Calculated properties

Compound & Symmetry & Functional & Result \\
\hline
rhombohedral Ba$_7$IrB$_6$O$_{18}$ & R$\bar{3}$, #148 & DFT (r2SCAN) & valence-band effective DOS at 300 K 6.5e+20 per cm³; energy offset ΔE to the next same-spin valence band 0.23 eV; depth of the opposite-spin valence-band top below the VBM 0.20 eV \\
orthorhombic RbHPo & Amm2, #38 & r2SCAN+rVV10 & solar absorptance at zero transmittance 61 %; spectral width of the hyperbolic regime 3.35 eV; average interband contribution to Im(ε) in the 800–2500 nm range 0.06 \\
BaTe$_3$(100)/Th$_2$N$_2$Te(103) interface & - & r2SCAN+rVV10 & ideal work of separation 0.56 J/m2; shortest distance across the interface 2.09 angstrom; interfacial dipole energy 0.79 eV \\
Mg5CdS6 & P31m & DFT (r2SCAN) & magnetization M 0.0 μ_B/atom \\